r2SCAN+rVV10 run on Cs3Tb2Br9 (R-3c) (remark: without LO-TO splitting) finished: ω_max(Γ) = 198 cm-1
DFT-r2SCAN run on orthorhombic BaSrPdO3 (Imm2) (remark: without LO-TO splitting) finished: ω_max(Γ) = 555 cm-1
DFT-PBEsol run on tetragonal Sc4ZrAg5 (P4/mmm) (remark: without LO-TO splitting) finished: ω_max(Γ) = 218 cm-1
DFT-r2SCAN run on orthorhombic SnGe5Si2 (Cmm2), (001) biaxial strain, ε_∥ = +4.5%, ε_⊥ = 0 (remark: without LO-TO splitting) finished: ω_max(Γ) = 352 cm-1
DFT-r2SCAN run on Sr2PtNi3 (R-3m) (remark: without LO-TO splitting) finished: ω_max(Γ) = 190 cm-1
DFT-PBEsol run on rhombohedral CdCrF6 (R-3) (remark: without LO-TO splitting) finished: ω_max(Γ) = 615 cm-1
DFT-HSE06 run on β-WB, ε_[001] = -0.5%, uniaxial (remark: without LO-TO splitting) finished: ω_max(Γ) = 683 cm-1
PET-MAD-S 1.6 (machine-learned potential) run on trigonal GaInAsSb (P3m1), (11-20) biaxial strain, ε_∥ = +1.5%, ε_⊥ = 0 (remark: without LO-TO splitting) finished: ω_max(Γ) = 252 cm-1